First-principles data

crystal	symmetry	functional	result
LiYbW2O8	P2/c	revPBE	conventional cell volume 308.9 Å³; number of atoms in the cell 24
ZrRh2Cu	P4/mmm	r2SCAN	conventional cell volume (4 atoms) 59.03 Å³